Simulation summary

| Crystal | Space group | Theory | Remark | Net moment [μB/formula unit] |
|---|---|---|---|---|
| AlTi₂O₅ | Cmcm | r2SCAN+U | the magnetic order is undecided | 1.00 |
| Ba2CaCr2F14 | P2/c | r2SCAN+U | - | 4.00 |
| Sc₂SbTe₃ | P3m1 | r2SCAN+rVV10 | - | 0.00 |
| BaLa₂Ni₃Sn₆ | Cmcm | r2SCAN meta-GGA | - | 0.00 |
| YFe₂OsB₂ | P6₄22 | r2SCAN meta-GGA | - | 0.00 |
| CaMgAg | Pnma | r2SCAN+rVV10 | - | 0.00 |
| TiO₂-II | - | r2SCAN+rVV10 | - | 0.00 |
| MnZnTi₂O₆ | R3 | PBEsol+U | other calculations of this phase find no net moment | 5.0 |
| Mg₈(IO₃)(SO₄)₇F | Cm | r2SCAN0 | - | 0.00 |
| Ru₂GeTe | Pmc2₁ | r2SCAN+rVV10 | - | 0.0 |
| RuCoNi | P3m1 | r2SCAN meta-GGA | another spin order may be lower | 2.76 |
| elpasolite Rb₂NaInF₆ | - | r2SCAN meta-GGA | - | 0.00 |